First-principles data

GaSi₅ in P3̄m1; r2SCAN; conventional cell volume (60 atoms) 1207 Å³; volume per atom 20.11 Å³